Calculated properties

We ran r²SCAN on Au2La3Ni7 (R-3m, No. 166) and found that its imaginary part of the dielectric constant due to interband transitions at 3 eV is 15 and its imaginary part of the dielectric constant due to interband transitions at 5 eV is 6.7.

When RhTa3 (P4/mmm, No. 123) is calculated with r²SCAN, the imaginary part of the dielectric constant due to interband transitions at 0.5 eV is 77, the imaginary part of the dielectric constant due to interband transitions at 0.75 eV is 65, the imaginary part of the dielectric constant due to interband transitions at 1 eV is 46, the imaginary part of the dielectric constant due to interband transitions at 1.25 eV is 42, the imaginary part of the dielectric constant due to interband transitions at 1.5 eV is 37 and the imaginary part of the dielectric constant due to interband transitions at 2 eV is 24.

When As2MgPd6 (C2/m, No. 12) is calculated with r²SCAN, the imaginary part of the dielectric constant due to interband transitions at 3 eV is 11 and the imaginary part of the dielectric constant due to interband transitions at 5 eV is 6.5.

We ran r²SCAN on AgO6Te2 (P-31m, No. 162) and found that its imaginary part of the dielectric constant due to interband transitions at 0.5 eV is 0.00, its imaginary part of the dielectric constant due to interband transitions at 0.75 eV is 0.01, its imaginary part of the dielectric constant due to interband transitions at 1 eV is 0.51, its imaginary part of the dielectric constant due to interband transitions at 1.25 eV is 0.53, its imaginary part of the dielectric constant due to interband transitions at 1.5 eV is 0.19 and its imaginary part of the dielectric constant due to interband transitions at 2 eV is 1.6.

When AlPd2Sr (R-3m, No. 166) is calculated with r²SCAN, the imaginary part of the dielectric constant due to interband transitions at 0.5 eV is 58, the imaginary part of the dielectric constant due to interband transitions at 0.75 eV is 15, the imaginary part of the dielectric constant due to interband transitions at 1 eV is 14, the imaginary part of the dielectric constant due to interband transitions at 1.25 eV is 11, the imaginary part of the dielectric constant due to interband transitions at 1.5 eV is 6.2 and the imaginary part of the dielectric constant due to interband transitions at 2 eV is 4.5.

When CaRh2 (P63/mmc, No. 194) is calculated with r²SCAN, the imaginary part of the dielectric constant due to interband transitions at 3 eV is 14 and the imaginary part of the dielectric constant due to interband transitions at 5 eV is 4.7.

We ran r²SCAN on Au2La2Si4YZn2 (Immm, No. 71) and found that its imaginary part of the dielectric constant due to interband transitions at 3 eV is 15 and its imaginary part of the dielectric constant due to interband transitions at 5 eV is 8.8.

When Ga2NiRh (P4/mmm, No. 123) is calculated with r²SCAN, the imaginary part of the dielectric constant due to interband transitions at 3 eV is 10 and the imaginary part of the dielectric constant due to interband transitions at 5 eV is 8.1.

We ran r²SCAN+rVV10 on AuGe4Te5 (I4/mmm, No. 139) and found that its imaginary part of the dielectric constant due to interband transitions at 0.5 eV is 67, its imaginary part of the dielectric constant due to interband transitions at 0.75 eV is 62, its imaginary part of the dielectric constant due to interband transitions at 1 eV is 71, its imaginary part of the dielectric constant due to interband transitions at 1.25 eV is 109, its imaginary part of the dielectric constant due to interband transitions at 1.5 eV is 91 and its imaginary part of the dielectric constant due to interband transitions at 2 eV is 33.

When LaCoAsN (P4/nmm) is calculated with r²SCAN, the imaginary part of the dielectric constant due to interband transitions at 0.5 eV is 5.5, the imaginary part of the dielectric constant due to interband transitions at 0.75 eV is 3.7, the imaginary part of the dielectric constant due to interband transitions at 1 eV is 4.1, the imaginary part of the dielectric constant due to interband transitions at 1.25 eV is 4.1, the imaginary part of the dielectric constant due to interband transitions at 1.5 eV is 5.7 and the imaginary part of the dielectric constant due to interband transitions at 2 eV is 5.4.

When AgCa2Pd3 (P63/mmc, No. 194) is calculated with r²SCAN, the imaginary part of the dielectric constant due to interband transitions at 3 eV is 10 and the imaginary part of the dielectric constant due to interband transitions at 5 eV is 4.2.

We ran r²SCAN on UPuRuPd (F-43m) and found that its imaginary part of the dielectric constant due to interband transitions at 3 eV is 23 and its imaginary part of the dielectric constant due to interband transitions at 5 eV is 15.